{"formula": "Ti3Ho2Si4", "sg": "P41212", "xc": "DFT (r2SCAN)", "reflectivity (450 nm) [%]": 44, "reflectivity (550 nm) [%]": 47, "reflectivity (633 nm) [%]": 47, "reflectivity (650 nm) [%]": 47}
{"formula": "PdRh5", "sg": "Cmmm", "xc": "DFT (r2SCAN)", "reflectivity (450 nm) [%]": 78, "reflectivity (550 nm) [%]": 81, "reflectivity (633 nm) [%]": 83, "reflectivity (650 nm) [%]": 83}
{"formula": "CuPd6Ti2", "sg": "Fmmm", "xc": "DFT (r2SCAN)", "reflectivity (450 nm) [%]": 57, "reflectivity (550 nm) [%]": 58, "reflectivity (633 nm) [%]": 56, "reflectivity (650 nm) [%]": 56}
{"formula": "Ta2HfSe6", "sg": "C2/m", "xc": "r2SCAN+rVV10", "reflectivity (450 nm) [%]": 23, "reflectivity (550 nm) [%]": 40, "reflectivity (633 nm) [%]": 45, "reflectivity (650 nm) [%]": 46}
{"formula": "ZnRh4Si2", "sg": "P4/mmm", "xc": "DFT (r2SCAN)", "reflectivity (450 nm) [%]": 47, "reflectivity (550 nm) [%]": 49, "reflectivity (633 nm) [%]": 52, "reflectivity (650 nm) [%]": 53}
{"formula": "PtMoV2", "sg": "P4/mmm", "xc": "DFT (r2SCAN)", "reflectivity (450 nm) [%]": 57, "reflectivity (550 nm) [%]": 60, "reflectivity (633 nm) [%]": 60, "reflectivity (650 nm) [%]": 59}
{"formula": "Au2Y5Si2", "sg": "Cmce", "xc": "DFT (r2SCAN)", "reflectivity (450 nm) [%]": 44, "reflectivity (550 nm) [%]": 45, "reflectivity (633 nm) [%]": 50, "reflectivity (650 nm) [%]": 50}
{"formula": "InNi2Zr2", "sg": "P42/mnm", "xc": "DFT (r2SCAN)", "reflectivity (450 nm) [%]": 51, "reflectivity (550 nm) [%]": 55, "reflectivity (633 nm) [%]": 54, "reflectivity (650 nm) [%]": 53}
{"formula": "RhMg2Si3", "sg": "P63/mmc", "xc": "DFT (r2SCAN)", "reflectivity (450 nm) [%]": 61, "reflectivity (550 nm) [%]": 61, "reflectivity (633 nm) [%]": 55, "reflectivity (650 nm) [%]": 55}
{"formula": "Hf6C2ON3", "sg": "C2/m", "xc": "DFT (r2SCAN)", "reflectivity (450 nm) [%]": 54, "reflectivity (550 nm) [%]": 75, "reflectivity (633 nm) [%]": 79, "reflectivity (650 nm) [%]": 80}
{"formula": "Ga4CuCa5", "sg": "P4/mmm", "xc": "DFT (r2SCAN)", "reflectivity (450 nm) [%]": 49, "reflectivity (550 nm) [%]": 64, "reflectivity (633 nm) [%]": 69, "reflectivity (650 nm) [%]": 70}
{"formula": "Cu6Ca2P5", "sg": "I4/mmm", "xc": "DFT (r2SCAN)", "reflectivity (450 nm) [%]": 43, "reflectivity (550 nm) [%]": 42, "reflectivity (633 nm) [%]": 37, "reflectivity (650 nm) [%]": 37}
{"formula": "Mg5ZnIn2", "sg": "P63/mmc", "xc": "DFT (r2SCAN)", "reflectivity (450 nm) [%]": 81, "reflectivity (550 nm) [%]": 79, "reflectivity (633 nm) [%]": 76, "reflectivity (650 nm) [%]": 75}
{"formula": "ZnFe4Hf", "sg": "F-43m", "xc": "DFT (r2SCAN)", "reflectivity (450 nm) [%]": 48, "reflectivity (550 nm) [%]": 58, "reflectivity (633 nm) [%]": 53, "reflectivity (650 nm) [%]": 55}
{"formula": "ZnCdY", "sg": "P-62m", "xc": "DFT (r2SCAN)", "reflectivity (450 nm) [%]": 53, "reflectivity (550 nm) [%]": 59, "reflectivity (633 nm) [%]": 57, "reflectivity (650 nm) [%]": 56}
{"formula": "Sn4Pt4Ba3", "sg": "Immm", "xc": "DFT (r2SCAN)", "reflectivity (450 nm) [%]": 35, "reflectivity (550 nm) [%]": 55, "reflectivity (633 nm) [%]": 60, "reflectivity (650 nm) [%]": 61}
{"formula": "SnRh2La2", "sg": "Immm", "xc": "DFT (r2SCAN)", "reflectivity (450 nm) [%]": 47, "reflectivity (550 nm) [%]": 48, "reflectivity (633 nm) [%]": 51, "reflectivity (650 nm) [%]": 50}
{"formula": "Sn2In2Ba3", "sg": "C2/m", "xc": "DFT (r2SCAN)", "reflectivity (450 nm) [%]": 42, "reflectivity (550 nm) [%]": 45, "reflectivity (633 nm) [%]": 40, "reflectivity (650 nm) [%]": 40}
{"formula": "CuPt14Ge", "sg": "Cmmm", "xc": "DFT (r2SCAN)", "reflectivity (450 nm) [%]": 65, "reflectivity (550 nm) [%]": 72, "reflectivity (633 nm) [%]": 75, "reflectivity (650 nm) [%]": 76}
{"formula": "CaIr6Si4", "sg": "P-6m2", "xc": "DFT (r2SCAN)", "reflectivity (450 nm) [%]": 46, "reflectivity (550 nm) [%]": 48, "reflectivity (633 nm) [%]": 54, "reflectivity (650 nm) [%]": 52}
{"formula": "Pt9Al2Sn", "sg": "P4/mmm", "xc": "DFT (r2SCAN)", "reflectivity (450 nm) [%]": 64, "reflectivity (550 nm) [%]": 63, "reflectivity (633 nm) [%]": 64, "reflectivity (650 nm) [%]": 64}
{"formula": "Y2MgFe2", "sg": "P4/mbm", "xc": "DFT (r2SCAN)", "reflectivity (450 nm) [%]": 54, "reflectivity (550 nm) [%]": 53, "reflectivity (633 nm) [%]": 57, "reflectivity (650 nm) [%]": 58}
{"formula": "CaIr2Al2", "sg": "P4/nmm", "xc": "DFT (r2SCAN)", "reflectivity (450 nm) [%]": 56, "reflectivity (550 nm) [%]": 58, "reflectivity (633 nm) [%]": 55, "reflectivity (650 nm) [%]": 54}
{"formula": "Ga2Ag3Ba", "sg": "P6/mmm", "xc": "DFT (r2SCAN)", "reflectivity (450 nm) [%]": 69, "reflectivity (550 nm) [%]": 70, "reflectivity (633 nm) [%]": 73, "reflectivity (650 nm) [%]": 73}
{"formula": "Sc2PtSb", "sg": "Amm2", "xc": "DFT (r2SCAN)", "reflectivity (450 nm) [%]": 45, "reflectivity (550 nm) [%]": 53, "reflectivity (633 nm) [%]": 49, "reflectivity (650 nm) [%]": 47}
{"formula": "Zn2La2Si", "sg": "C2/m", "xc": "DFT (r2SCAN)", "reflectivity (450 nm) [%]": 48, "reflectivity (550 nm) [%]": 52, "reflectivity (633 nm) [%]": 51, "reflectivity (650 nm) [%]": 51}
{"formula": "NiMo3", "sg": "Cmmm", "xc": "DFT (r2SCAN)", "reflectivity (450 nm) [%]": 59, "reflectivity (550 nm) [%]": 62, "reflectivity (633 nm) [%]": 63, "reflectivity (650 nm) [%]": 63}
{"formula": "RhW3B3", "sg": "Cmcm", "xc": "DFT (r2SCAN)", "reflectivity (450 nm) [%]": 54, "reflectivity (550 nm) [%]": 60, "reflectivity (633 nm) [%]": 60, "reflectivity (650 nm) [%]": 60}
{"formula": "SnIn2Au7Sb2", "sg": "C2/m", "xc": "DFT (r2SCAN)", "reflectivity (450 nm) [%]": 68, "reflectivity (550 nm) [%]": 73, "reflectivity (633 nm) [%]": 74, "reflectivity (650 nm) [%]": 74}
{"formula": "Ca2Zn4Ga3Al", "sg": "P-4m2", "xc": "DFT (r2SCAN)", "reflectivity (450 nm) [%]": 52, "reflectivity (550 nm) [%]": 55, "reflectivity (633 nm) [%]": 54, "reflectivity (650 nm) [%]": 52}
{"formula": "In3IrNa", "sg": "Cmmm", "xc": "DFT (r2SCAN)", "reflectivity (450 nm) [%]": 53, "reflectivity (550 nm) [%]": 55, "reflectivity (633 nm) [%]": 55, "reflectivity (650 nm) [%]": 54}
{"formula": "HfTiN2", "sg": "P63/mmc", "xc": "DFT (r2SCAN)", "reflectivity (450 nm) [%]": 53, "reflectivity (550 nm) [%]": 64, "reflectivity (633 nm) [%]": 68, "reflectivity (650 nm) [%]": 68}